| crystal | symmetry | case | functional | remark | result |
|---|---|---|---|---|---|
| RhNiHf2 | P21/m, No. 11 | - | r2SCAN | - | ε2^inter(3 eV) 13; ε2^inter(5 eV) 11 |
| Sn2Te3 | R-3m | sheet, 2 layers | LDA | doubtful | cleavage energy 0.31 J m-2 |